DFT results

compound  symmetry  case  method  remark  result
Hf$_2$TiGeO$_8$  P2/m, #10  V$_\text{O}^{0}$ center (next to 1 Ge and 2 Hf), simulation box of 24 atoms  M06-SX  -  calculated largest eigenvalue gap in the neighborhood of the Fermi level 2.647 eV; calculated energy of the lowest unoccupied state relative to the highest occupied state 2.647 eV
non-crystalline As$_{27}$S$_{73}$ (at.%)  -  -  r2SCAN+rVV10  a learned potential made the glass; its conductivities tend to be high  κ$_{min}$ (Cahill-Pohl, 300 K) 0.33 W/(m K); high-temperature minimum thermal conductivity (Cahill model) 0.34 W/(m K); longitudinal sound velocity 2.58 km/s; shear-wave velocity V$_S$ 1.38 km/s
La4Sb3  I-43d  (211) surface  PBEsol  -  surface energy γ 0.9 J m⁻²
Ag$_4$SiGeS$_6$  Cm, #8  4 GPa  TPSS  -  hole conductivity effective mass (directional harmonic mean) 0.887 m0
CrNi$_3$Se$_2$S$_2$  Cmm2, #35  -  PBEsol  without LO-TO splitting  ω$_{max}$(Γ) 448 cm^-1
Ca2Co2Sn2C  C2/m  -  r2SCAN  -  shear elastic modulus 35.8 GPa; elastic modulus 92.0 GPa; negative ratio of transverse to axial strain 0.29; density 5.46 g/cc; incompressibility K 70.9 GPa; Ranganathan–Ostoja-Starzewski anisotropy index 0.34
LiMgAl$_3$H$_{12}$  P2$_1$/c, #14  -  r2SCAN  -  static dielectric constant 6
Ba3Si2As4  C2/c  N on As's site, site 8f at 0.25 0.2 0.29, in the growth that favours it most  r2SCAN+rVV10 with HSE06 band edges  -  formation energy with the Fermi level at midgap 1.90 eV
HfZrO4  Pm  -  PBEsol  -  bulk modulus B$_0$ 240 GPa
Tm3Al2  P42/mnm  (100) surface, ending in half a plane of Tm over 2 Al  r2SCAN  -  surface relaxation Δz of the outer Tm atoms (relative to the slab center, outward positive) -0.26 Å
Co$_7$Ni$_9$  Pm$\bar{3}$m, #221  -  r2SCAN  -  minimum cobalt–nickel bond distance d$_{min}$ 2.41 Å; closest Ni–Ni contact distance 2.43 Å
NbFeNi  Imma  -  r2SCAN  -  closest Fe–Fe contact distance 2.38 Å; minimum iron–nickel bond distance d$_{min}$ 2.41 Å; minimum niobium–nickel bond distance d$_{min}$ 2.80 Å
Sn2PtS4Se2  C2/m  +1% biaxial strain in the (100) plane  rVV10  -  total energy per atom referenced to zero strain 0.852 meV per atom; avg. in-plane stress (+ = tension) 0.580 GPa
Hf$_6$BP$_2$  P$\bar{6}$2m, #189  -  r2SCAN  -  worst-axis resistivity scaling figure of merit ρ$_0$ × λ 92.2 ×10⁻¹⁶ Ω m²
TlLiCd$_3$O$_4$  Cm, #8  -  LDA  -  calculated electronic band gap 1.2 eV
P$\bar{4}$m2 Si$_3$Ge(110) [diamond structure (100)]/I$\bar{4}$2m Ag$_2$ZnSnS$_4$(001) junction  -  -  r2SCAN+rVV10 with HSE06 band edges  -  VBM of the film relative to the substrate 1.02 eV; CBM of the film relative to the substrate 0.523 eV
NaLiBaSn  F-43m  -  r2SCAN  -  L* 69; redness (a*) 2; b* coordinate in CIELAB colour space -4; chroma (C*$_{ab}$) 4
Ti$_2$Pd$_2$InSb  I$\bar{4}$2d, #122  -  r2SCAN  -  E$_g$ (r2SCAN, no SOC) 0.55 eV
MgFe2O5  Cmcm  -  HSE06  -  electronic part of the relative permittivity (ε$_{el}$) 7.31; optical refractive index 2.70; birefringence 0.573; reflectance R (hν < E$_g$) 0.212; electronic polarizability α$_e$ 14.3 Å³ per formula unit
Sr6CoRu2O12  C2/m  -  r2SCAN+U and PBEsol+U  -  frequency of the strongest IR mode 632 cm^-1; integrated intensity of the strongest infrared absorption band 4084 km/mol; infrared intensity sum 21072 km/mol; highest infrared-active longitudinal optical mode frequency 778 cm^-1
RbMnPaSe3  Cmcm  -  r2SCAN+rVV10  -  calculated electronic band gap 0.0 eV
WBr2Cl2  #12  -  r2SCAN+U+rVV10  -  W-site V$_{zz}$ 33.5 ×10²¹ V/m²; EFG asymmetry parameter η at the W site 0.69; Br-site V$_{zz}$ -32.6 ×10²¹ V/m²; EFG asymmetry parameter η at the Br site 0.25; magnitude of the Br quadrupole coupling constant 243 MHz; highest Br NQR frequency 123 MHz
LaAuZn$_2$Ga  Imm2, #44  -  r2SCAN  -  unscreened intraband plasma energy 5.13 eV; minimum Drude plasma frequency over polarization directions 5.02 eV; energy of the lowest-lying plasmon 12.30 eV; plasmonic figure of merit −ε′/ε″ at 633 nm 0.25; solar absorptance of an opaque sample 37 %; visible light transmittance of a 10 nm film 29 %
KCdPuTe3  Cmcm  -  r2SCAN+rVV10  -  normalized first moment of the occupied Pu 5f projected density of states about the VBM -0.88 eV; number of 5s electrons per tellurium atom in filled states 1.7; normalized first moment of the occupied Te 5s projected density of states about the VBM -10.82 eV; number of 5p electrons per tellurium atom in filled states 4.7; normalized first moment of the occupied Te 5p projected density of states about the VBM -2.20 eV